First-principles data

NaBeSb in P-6m2; DD-r2SCANH with spin-orbit coupling; DD-r2SCANH minimum direct gap minus fundamental gap 1.35 eV
beta-K2SO4; r2SCAN meta-GGA; ΔHf -2.05 eV per atom [expt.: formation enthalpy -2.1288 eV/atom (arcanite, 298 K)]
Mg4GeTe5 in I-4; r2SCAN+rVV10; mass per unit volume 3.92 g/cm³; E_coh 3.13 eV per atom
YPd2Si2 in I4/mmm; LAK; cell volume per atom 17.5 Å3/atom
CuAl in P-6m2; DFT (PBE) (remark: without LO-TO splitting); highest optical phonon frequency at Γ 304 cm⁻¹
TiPt2 in I4/mmm; r2SCAN+D4; mass per unit volume 15.93 g/cm³; energy relative to competing phases 126 meV/atom; density of states at the Fermi level 0.53 per eV per atom
Zn3In2S6 in P3m1; DFT (PBE); ΔHf -0.64 eV per atom
MnO2 in P-3; r2SCAN+U; shear modulus G 98.4 GPa; Young's modulus (Y) 240 GPa
Y3Cu2Al7 in R-3m; r2SCAN meta-GGA; mass per unit volume 4.41 g/cm³; energy relative to competing phases -8 meV/atom; E_coh 4.31 eV per atom; density of states at the Fermi level 0.40 per eV per atom
BN in Immm; r2SCAN+rVV10; ΔHf -1.23 eV per atom [expt.: BN (phase not stated): formation enthalpy -252.4 kJ/mol (298 K)]
Cs2Mn3O4 in Ibam; r2SCAN+rVV10; largest local moment 3.85 μ_B; saturation magnetization 0.00 T; min(E_non-FM) − EFM -236.9 meV per magnetic atom
PbTe in P63/mmc; HSE06 hybrid DFT; calculated smallest direct gap 1.02 eV [expt.: PbTe (rocksalt, Fm-3m): smallest direct gap 0.32 eV (300 K)]
PbSe in Fm-3m, same cell size and shape as BaSe; DFT (PBEsol); calculated smallest direct gap 0.704 eV [expt.: unstrained PbSe (rocksalt, Fm-3m): smallest direct gap 0.29 eV (300 K)]
Cs2PdClF3 in Amm2; the Bethe-Salpeter equation (on r2SCAN's bands); S1 exciton binding energy (BSE) 3.675 eV; offset above S1 of the lowest singlet exciton that is not optically dark 2492 meV; exciton singlet–triplet splitting 519.3 meV
CdVO3 in Pnma; HSE06 hybrid DFT; calculated smallest direct gap 2.91 eV
GdBeSi in I41md; r2SCAN meta-GGA; mass per unit volume 6.02 g/cm³; energy relative to competing phases 29 meV/atom; E_coh 4.80 eV per atom; density of states at the Fermi level 0.46 per eV per atom
Ti2WRu3 in P4/mmm; r2SCAN meta-GGA; electronic DOS in a window of about ±0.2 eV centered on the Fermi energy 0.564 states/eV per atom; directionally averaged bare plasma frequency 4.819 eV; basal-plane Drude plasma energy ħω_p 5.290 eV; Drude plasma frequency for light polarized along c 3.702 eV; (ρλ)_avg over directions 10.71 10⁻¹⁶ Ω m²; basal-plane ρλ 9.407 10⁻¹⁶ Ω m²
Te2O3F2 in P-1; r2SCAN+rVV10; net spin moment 0.00 Bohr magnetons per atom
fourfold-coordinated vacancy adjacent to Sr in HfO2 at Δμ(O) = −1.9 eV; HSE06 hybrid DFT; trap depth of the first electron 1.85 eV
zinc-blende SiC, biaxially strained by -3.6% in the (001) plane; HSE06@PBE; calculated smallest direct gap 5.758 eV [expt.: unstrained SiC (cubic, F-43m): smallest direct gap 6.0 eV (300 K)]
BaMnCoSi2 in P4/nmm; r2SCAN meta-GGA; mass per unit volume 5.06 g/cm³; E_coh 4.23 eV per atom; density of states at the Fermi level 0.446 per eV per atom
Li2MgCl4 in Imma; r2SCAN meta-GGA; mass per unit volume 2.12 g/cm³; energy relative to competing phases -4 meV/atom; E_coh 3.55 eV per atom
La2CrO6 in I-42m, biaxially strained by -0.5% in the (001) plane; WC; E_strained − E_unstrained 0.306 meV/atom; average in-plane stress (σxx + σyy)/2 (tensile > 0) -0.628 GPa
PuMn2Ge2 in I4/mmm; r2SCAN meta-GGA; mass per unit volume 8.95 g/cm³; energy relative to competing phases -93 meV/atom; E_coh 4.01 eV per atom; density of states at the Fermi level 0.45 per eV per atom